Simulation summary

## rhombohedral TlLuS2O8 (R-3), gap: HSE06, wavelength: 589, thickness: 500
HSE06 (with PBE's spin-orbit coupling added) results
theoretical difference between the minimum direct and fundamental band gaps including spin–orbit coupling: 0.59 eV